{"compound": "Ir2Rh2FeY2B4", "space_group": "#69", "method": "r2SCAN", "principal component of the electric field gradient at the boron site [×10²¹ V/m²]": 0.76, "asymmetry parameter of the electric field gradient at B": 0.91, "magnitude of the B quadrupole coupling constant [MHz]": 0.750, "max. NQR freq. (B) [MHz]": 0.423}
{"compound": "CuZr2Ge", "space_group": "#11", "method": "r2SCAN", "magnetic moment on the copper atom [μB]": 0.04}
{"compound": "PdIn2Ga3", "space_group": "P63/mmc", "method": "r2SCAN", "Im ε_inter at ħω = 0.5 eV": 143, "Im ε_inter at ħω = 0.75 eV": 92, "Im ε_inter at ħω = 1 eV": 95, "Im ε_inter at ħω = 1.25 eV": 76, "Im ε_inter at ħω = 1.5 eV": 53, "Im ε_inter at ħω = 2 eV": 26}
{"compound": "SrVF6", "space_group": "P-1", "method": "r2SCAN+U", "bulk elastic modulus [GPa]": 50}
{"compound": "InBiS2", "space_group": "#166", "method": "HSE06 with spin–orbit coupling", "undoped conductivity σ divided by scattering time τ at room temperature [×10¹⁸ per Ω m s]": 300, "undoped conductivity σ divided by scattering time τ at 600 K [×10¹⁸ per Ω m s]": 300, "undoped conductivity σ divided by scattering time τ at 900 K [×10¹⁸ per Ω m s]": 300}
{"compound": "Cu6Ni5", "space_group": "#12", "method": "r2SCAN", "average Bader volume per Ni atom [Å^3]": 11.0, "average Bader volume per Cu atom [Å^3]": 10.9}
{"compound": "TbTlP2Se6", "space_group": "#4", "method": "r2SCAN+rVV10", "elastic stiffness C11 [GPa]": 59.5, "elastic stiffness C12 [GPa]": 21.4, "elastic stiffness C13 [GPa]": 19.2, "elastic stiffness C22 [GPa]": 48.7, "elastic stiffness C23 [GPa]": 22.6, "elastic stiffness C33 [GPa]": 37.4}
{"compound": "La15In4Sn", "space_group": "P4/mmm", "method": "r2SCAN", "nearest-neighbour La–La distance [Å]": 3.56, "nearest-neighbour La–Sn distance [Å]": 3.56, "nearest-neighbour La–In distance [Å]": 3.58}
{"compound": "InPt2", "space_group": "#194", "system": "+2% (0001) biaxial strain", "method": "HSE06", "D(E) averaged from about 0.2 eV below to about 0.2 eV above E_F [states/eV per atom]": 0.256, "E_strained − E_unstrained [meV/atom]": 16.78, "average in-plane stress (tensile positive) [GPa]": 7.613}
{"compound": "ZrF4", "space_group": "#14", "system": "O_F, Wyck. 4e, frac. coords 0.01 0.04 0.71, defect's lowest-energy growth limit", "method": "r2SCAN with HSE06 band edges", "E_form at the VBM (q = +2) [eV]": -1.14, "E_form at the VBM (q = 0) [eV]": 1.82, "E_form at the VBM (q = -1) [eV]": 5.35}
{"compound": "Na(CH4ON2)Cl·H2O", "space_group": "C2", "method": "r2SCAN+rVV10 and r2SCAN", "electron Fröhlich parameter α_e": 2.71, "stabilisation energy of the electron polaron [meV]": 141, "electron-polaron mass m_pol [m0]": 0.99, "dimensionless Fröhlich hole–phonon coupling constant": 9.76, "average LO phonon energy [meV]": 50}
{"compound": "Bi2O2S", "space_group": "#164", "method": "MACE-MPA-0 (machine-learned potential)", "average volume per atom [Å3/atom]": 18.8}